First-principles data

[HSE12s] Cu₄PdSn intermetallic (#5): unit cell volume (12 atoms) = 170.0 Å³
[MS2] hafnium niobium oxide (Hf₃NbO₈) (#115): volume of the unit cell = 130.1 Å³, number of formula units Z = 1